compound & symmetry & functional & ΔE$_{f}$ [eV per atom] \\
\hline
Pd$_{4}$Zn$_{3}$ & R-3, no. 148 & r2SCAN & -0.5 \\
PbCdSn$_{2}$TeSe$_{3}$ & Pmmm, no. 47 & PBEsol & -0.4 \\